{"formula": "Ce2AsON", "sg": "No. 156", "xc": "r²SCAN shifted to the HSE06 gap", "refractive index at long wavelengths": 3.78, "electronic permittivity": 14.3, "refractive index at 589 nm": 3.72, "birefringence at long wavelengths": 0.271, "birefringence at 589 nm": 0.138, "onset of direct absorption at 1 per μm [eV]": 1.15}
{"formula": "Sn4IrRh3", "sg": "No. 6", "xc": "r²SCAN", "absorption of a small sphere in water (400 to 700 nm) [μm²/μm³]": 18, "absorption of a small sphere in water (700 to 1350 nm) [μm²/μm³]": 4.9}
{"formula": "Sn2La4As", "sg": "No. 122", "xc": "r²SCAN", "mean Bader basin volume (La) [Å³]": 25.9, "mean Bader basin volume (Sn) [Å³]": 42.6, "mean Bader basin volume (As) [Å³]": 36.2}
{"formula": "MnAgTeO6", "sg": "No. 163", "xc": "r²SCAN", "sizes of spin moments (with spin-orbit coupling, Ag) [μB]": 0.45, "sizes of spin moments (with spin-orbit coupling, Mn) [μB]": 2.45, "net spin moment (with spin-orbit coupling) [μB per formula unit]": 2.01}
{"formula": "monoclinic ZrO2", "sg": "P21/c", "case": "Al on Zr's site next to N on O's site", "xc": "HSE06", "remark": "Al_Zr–N_O(+4) has rearranged away from the named sites", "metastable transition level above valence band (+5/+4) [eV]": 0.57, "metastable transition level below conduction band (+5/+4) [eV]": 4.64}
{"formula": "Ba3CaRu2O9", "sg": "P63/mmc", "xc": "r²SCAN", "Curie Weiss temperature [K]": -403}
{"formula": "Zn3LuN3", "sg": "No. 194", "xc": "HSE06, of the electrons alone, at long wavelengths", "birefringence": 0.006, "refractive index": 2.575}
{"formula": "RhMg2Y", "sg": "No. 63", "xc": "r²SCAN", "mean Bader basin volume (Y) [Å³]": 18.8, "mean Bader basin volume (Mg) [Å³]": 11.1, "mean Bader basin volume (Rh) [Å³]": 44.5}
{"formula": "Sn3Ca2Sr5N2", "sg": "No. 65", "xc": "r²SCAN", "bulk modulus [GPa]": 43}
{"formula": "EuBaNaSi3O9", "sg": "No. 19", "xc": "r²SCAN", "energy of formation [eV per atom]": -3.08}
{"formula": "HgLi2SiTe4", "sg": "No. 121", "xc": "r²SCAN+rVV10", "hole mass (in the ab plane) [m_e]": 0.76, "hole mass (along c) [m_e]": 1.5}
{"formula": "MgHg2SnTe4", "sg": "No. 82", "xc": "r²SCAN", "mean electron mass [electron masses]": 0.33}
{"formula": "SnSrTeO6", "sg": "No. 149", "xc": "MACE-MPA-0 (machine-learned potential)", "bulk modulus [GPa]": 85}
{"formula": "Mg3Nb6O11", "sg": "P-3m1", "xc": "DD-RSH-CAM with spin-orbit coupling", "calculated band gap [eV]": 1.47}
{"formula": "AlYSrS4", "sg": "No. 11", "xc": "r²SCAN", "remark": "has imaginary modes; without LO-TO splitting", "top optical phonon [cm⁻¹]": 501}
{"formula": "cubic cadmium telluride", "case": "Na–vacancy complex (Na_Cd–V_Cd)", "xc": "r²SCAN", "metastable transition level above valence band (-1/-2) [eV]": 0.75, "metastable transition level above valence band (-2/-3) [eV]": 0.86}